At the r2SCAN level, MgAu3Zn4 (space group Immm) shows a mean Bader charge (Mg) of 1.63 e, a mean Bader charge (Au) of -1.02 e and a mean Bader charge (Zn) of 0.36 e. At the r2SCAN level, tetragonal CuIr₃Sr₂Ge₄ (space group P4̄m2, #115) shows a mean Bader charge (Sr) of 1.40 e, a mean Bader charge (Ir) of -1.15 e, a mean Bader charge (Cu) of -0.01 e and a mean Bader charge (Ge) of 0.17 e. At the r2SCAN level, orthorhombic InCuPt₁₄ (space group Amm2, #38) shows a mean Bader charge (Pt) of -0.11 e, a mean Bader charge (Cu) of 0.39 e and a mean Bader charge (In) of 1.09 e. At the r2SCAN level, orthorhombic Al₃Au₂Ti₃ (space group Pmmm, #47) shows a mean Bader charge (Ti) of 1.09 e, a mean Bader charge (Au) of -2.42 e and a mean Bader charge (Al) of 0.52 e. At the r2SCAN+rVV10 level, triclinic C₉H₁₃F₆N₂O₂PRu (space group P1, #1) shows a mean Bader charge (F) of -0.83 e. According to r2SCAN, monoclinic ScPdLaSe₃ (space group P2₁/m, #11) has a mean Bader charge (La) of 1.78 e, a mean Bader charge (Pd) of -0.26 e, a mean Bader charge (Sc) of 1.76 e and a mean Bader charge (Se) of -1.09 e. According to r2SCAN, tetragonal Ga₂Pt₄MgSc (space group P4/mmm, #123) has a mean Bader charge (Sc) of 1.66 e, a mean Bader charge (Mg) of 1.64 e, a mean Bader charge (Pt) of -1.14 e and a mean Bader charge (Ga) of 0.63 e. According to r2SCAN, monoclinic Sc₃PSe₂ (space group C2/m, #12) has a mean Bader charge (Sc) of 1.64 e, a mean Bader charge (P) of -2.01 e and a mean Bader charge (Se) of -1.45 e. According to r2SCAN, tetragonal Cu₂CaP₂ (space group I4/mmm, #139) has a mean Bader charge (Ca) of 1.42 e, a mean Bader charge (Cu) of 0.17 e and a mean Bader charge (P) of -0.88 e. According to r2SCAN, monoclinic Ni₅FeTi₆ (space group P2/m, #10) has a mean Bader charge (Ti) of 1.29 e, a mean Bader charge (Fe) of -1.17 e and a mean Bader charge (Ni) of -1.32 e. At the r2SCAN+U level, tetragonal Ni₃CuK₄F₁₂ (space group I4/mmm, #139) shows a mean Bader charge (K) of 0.90 e, a mean Bader charge (Cu) of 1.45 e, a mean Bader charge (Ni) of 1.49 e and a mean Bader charge (F) of -0.79 e. According to r2SCAN, monoclinic Co₂Sr₂LiN₃ (space group C2/c, #15) has a mean Bader charge (Li) of 0.85 e, a mean Bader charge (Sr) of 1.45 e, a mean Bader charge (Co) of 0.50 e and a mean Bader charge (N) of -1.58 e. According to r2SCAN, orthorhombic Al₅Mg₇Sr (space group Imm2, #44) has a mean Bader charge (Sr) of 1.24 e and a mean Bader charge (Al) of -1.83 e. According to r2SCAN+rVV10, tetragonal In₂Se₂S (space group I4₁md, #109) has a mean Bader charge (In) of 1.18 e, a mean Bader charge (Se) of -0.74 e and a mean Bader charge (S) of -0.87 e. According to r2SCAN, tetragonal Mn₅TaSc₂B₂ (space group P4/mbm, #127) has a mean Bader charge (Sc) of 1.49 e, a mean Bader charge (Ta) of 0.17 e, a mean Bader charge (Mn) of -0.17 e and a mean Bader charge (B) of -1.15 e. At the r2SCAN+rVV10 level, monoclinic C₁₂H₁₈IN (space group P2₁, #4) shows a mean Bader charge (C) of 0.06 e, a mean Bader charge (H) of 0.06 e, a mean Bader charge (N) of -1.00 e and a mean Bader charge (I) of -0.73 e. At the r2SCAN level, orthorhombic NpCm₂N₄ (space group Pbam, #55) shows a mean Bader charge (Np) of 2.33 e, a mean Bader charge (Cm) of 1.85 e and a mean Bader charge (N) of -1.51 e. According to r2SCAN, Hf2O (space group Pnnm) has a mean Bader charge (Hf) of 0.75 e and a mean Bader charge (O) of -1.50 e. According to r2SCAN+U, cubic Pu₂BaO₄ (space group Fd3̄m, #227) has a mean Bader charge (Ba) of 1.54 e, a mean Bader charge (Pu) of 2.03 e and a mean Bader charge (O) of -1.40 e. According to r2SCAN+U, monoclinic Ti₂Ni₃Te₃O₁₆ (space group Cm, #8) has a mean Bader charge (Ni) of 1.36 e, a mean Bader charge (Ti) of 2.31 e, a mean Bader charge (Te) of 3.35 e and a mean Bader charge (O) of -1.17 e. At the r2SCAN level, Sc2IrGe3 (space group Cm) shows a mean Bader charge (Sc) of 1.55 e, a mean Bader charge (Ir) of -1.66 e and a mean Bader charge (Ge) of -0.48 e. According to r2SCAN, CrRh2Pt3 (space group Fddd) has a mean Bader charge (Cr) of 1.14 e, a mean Bader charge (Rh) of 0.04 e and a mean Bader charge (Pt) of -0.41 e. At the r2SCAN+U level, monoclinic Mn₃SbP₄O₁₆ (space group Cm, #8) shows a mean Bader charge (Mn) of 1.83 e, a mean Bader charge (Sb) of 2.66 e, a mean Bader charge (P) of 3.87 e and a mean Bader charge (O) of -1.48 e. According to r2SCAN, orthorhombic SnGaPd (space group Pnma, #62) has a mean Bader charge (Pd) of -0.67 e, a mean Bader charge (Ga) of 0.31 e and a mean Bader charge (Sn) of 0.36 e.